Computed values

Compound & Space group & Method & Result \\
\hline
Ru2CuAl6 & Immm & PBEsol & lowest optical phonon at the zone centre (negative if imaginary) 57.15 cm⁻¹ \\
Cs$_3$Eu$_2$Cl$_7$ & I4/mmm & r2SCAN+rVV10 & energy above hull 18 meV/atom; cohesive energy 3.93 eV/atom; density 3.62 g/cm³ \\